Calculated properties

We ran r²SCAN + SOC on Ta5FeRu4 in P4/mmm and found that its magnetic anisotropy constant is 0.83 MJ/m³, its magnetic anisotropy energy is 0.80 meV per magnetic atom and its spin magnetisation is 0.09 T. We ran r²SCAN + SOC on Mn2Pd9Te in P4/mmm and found that its magnetic anisotropy constant is 0.50 MJ/m³, its magnetic anisotropy energy is 0.29 meV per magnetic atom, its magnetic anisotropy field is 1.9 T, its magnetic hardness parameter is 1.23, its bound on the energy product is 83 kJ/m³ and its spin magnetisation is 0.65 T. We ran r²SCAN + SOC on V4Ru3Pt2 in C2/m and found that its magnetic anisotropy constant is 0.53 MJ/m³, its magnetic hardness parameter is 3.93, its bound on the energy product is 9 kJ/m³ and its spin magnetisation is 0.21 T. We ran r²SCAN + SOC on Ti2CrRh5 in Pbam and found that its magnetic anisotropy constant is 0.11 MJ/m³, its magnetic hardness parameter is 1.30, its bound on the energy product is 16 kJ/m³ and its spin magnetisation is 0.29 T. We ran r²SCAN + SOC on InCrS2 in Cm and found that its magnetic anisotropy constant is 0.10 MJ/m³ and its magnetic anisotropy energy is 0.054 meV per magnetic atom. We ran r²SCAN + SOC on MnSbSe2Cl in C2/m and found that its magnetic anisotropy constant is 0.0092 MJ/m³. When NbV6Ru5 in Cmmm is calculated with r²SCAN + SOC, the magnetic anisotropy constant is 0.033 MJ/m³, the magnetic anisotropy energy is 0.0057 meV per magnetic atom and the spin magnetisation is 0.14 T. We ran r²SCAN + SOC on MnCu3 in I4/mmm and found that its magnetic anisotropy constant is -0.34 MJ/m³, its magnetic anisotropy energy is -0.10 meV per magnetic atom and its spin magnetisation is 0.97 T.